Calculated properties

compound; symmetry; functional; formation energy relative to the convex hull [meV/atom]; cohesion energy [eV/atom]; theoretical density [g/cm3]
Zr₂O₃ (zirconium sesquioxide); Pnma, no. 62; r²SCAN; 49; 7.34; 6.86